Computed values

[r2SCAN] HfZrRu2 (Fm-3m), (110) surface: E_vac − E_F = 4.26 eV
[r2SCAN] (113)-oriented CaCu10Zn2 surface (Fmmm): E_vac − E_F = 4.14 eV
[r2SCAN+rVV10] (11-20)-oriented BaSrAs2 surface (P-62m), outermost layer a half layer of Sr, subsurface 2 Ba: E_vac − E_F = 2.39 eV
[r2SCAN] NiAs-type FeSb (P63/mmc), (0001) surface, ending in Fe over Sb: E_vac − E_F = 3.57 eV
[r2SCAN] (103)-oriented Zr3AuIn2 surface (P4/mmm), outermost layer Zr3AuIn2, subsurface Zr3AuIn2: E_vac − E_F = 4.14 eV
[r2SCAN] Y5Al (P4/mmm), (101) surface, ending in Y over YAl: E_vac − E_F = 3.34 eV
[r2SCAN] (100)-oriented La4MgIr surface (F-43m), outermost layer a half layer of Mg, subsurface 2 Ir: E_vac − E_F = 3.23 eV
[HSE06] GeSeTe, freestanding sheet, ε_biax = -0.5% in plane: E_vac − E_F = 5.30 eV
[r2SCAN] (12-2)-oriented SrAg2BiF8 surface (P-1), outermost layer SrAg2BiF8, subsurface SrAg2BiF8: E_vac − E_F = 5.89 eV
[r2SCAN] (10-11)-oriented NiNb3Se6 surface (P6_322), outermost layer Nb, subsurface Se, Se, Nb, Se and Ni: E_vac − E_F = 4.36 eV
[r2SCAN] ZrV2Ga4 (I4/mmm), (101) surface, ending in 2 Ga over V: E_vac − E_F = 4.62 eV
[r2SCAN] (10-12)-oriented TaWC2 surface (P6_3/mmc): E_vac − E_F = 4.74 eV
[r2SCAN] (1-11)-oriented MnGa2 surface (P-1): E_vac − E_F = 4.19 eV
[r2SCAN] AlTi2O5 (Cmcm), (100) surface: E_vac − E_F = 3.24 eV
[PBEsol] (20-1)-oriented Sc4Zn surface (C2/m): E_vac − E_F = 3.44 eV
[r2SCAN] (311)-oriented cubic GaMo4Se8 surface, outermost layer Mo (out of GaMo), subsurface 2 Se and Mo: E_vac − E_F = 4.06 eV
[r2SCAN] (10-12)-oriented UPdSb surface (P6_3/mmc), outermost layer PdSb, subsurface 2 U: E_vac − E_F = 3.60 eV
[r2SCAN] beta-MoSi2 (P6222), (10-11) surface, ending in 2 Si over Si: E_vac − E_F = 4.97 eV [observed: MoSi2 (I4/mmm): work function = 4.73 eV]
[r2SCAN] (100)-oriented LaMg2Ni surface (Cmcm), outermost layer LaMg2Ni, subsurface LaMg2Ni: E_vac − E_F = 3.15 eV
[HSE06] (100)-oriented TaRuCo2 surface (I4/mmm), film 3.7 angstroms in thickness (remark: doubtful): E_vac − E_F = 3.95 eV
[r2SCAN] Fe3CoPt4 (P4/mmm), (110) surface, 7.6 Å film: E_vac − E_F = 4.93 eV
[PBEsol] ZrTiNi2Ge2 (R3m), (11-20) surface, 6.0 Å film: E_vac − E_F = 4.14 eV
[r2SCAN] (101)-oriented YbMo2Al4 surface (I4/mmm), outermost layer a half layer of Yb, subsurface Mo: E_vac − E_F = 3.26 eV
[r2SCAN] (20-1)-oriented Mg2Ni7 surface (C2/m): E_vac − E_F = 4.20 eV